## Ti2NbBi (P4/mmm, tetragonal)
r²SCAN results
perceptual lightness L*: 79
CIE 1976 a* coordinate: -1
CIELAB b*: 2
CIELAB chroma C*: 3

## CaZnOS (P63mc), S vacancy, in the growth that favours it most
r2SCAN with HSE06 band edges results
defect formation energy E^f for a mid-gap Fermi level: 1.64 eV

## ordered LiNiGa0.5Al0.5O3 (C2, monoclinic)
r2SCAN+U results
theoretical density: 5.19 g/cm³
E_compound − E_competing phases: 27 meV per atom

## LaY2Tl3S3TeSe2 (Cm, monoclinic)
HSE06 results
calculated band gap Eg: 2.09 eV

## BaB2PbO6 (R-3), +2% biaxial strain in the (10-10) plane
PBEsol results
E(ε) − E(0): 4.548 meV per atom
average in-plane normal stress (+ tensile, − compressive): 2.648 GPa

## MoPd7 (I4/mmm, tetragonal)
HSE06 results
minimum optical phonon frequency ω_min at the Γ point (imaginary modes negative): 97.26 cm-1

## Zr2B2N (R-3m, rhombohedral)
phonons alone in PBEsol, at 300 K results
300 K mean free path of conduction electrons: 10.3 nm

## Cu3P4S3Br3 (Pnma)
r²SCAN results
density of states effective mass for electrons: 4.8 mₑ
effective density of states in the conduction band at room temperature: 2.6e+20 cm^-3
energy difference between the first and second conduction bands: 0.00 eV
hole eff. mass: 1.3 mₑ
hole density-of-states effective mass: 1.3 mₑ
valence band effective density of states Nv at room temperature: 3.8e+19 cm^-3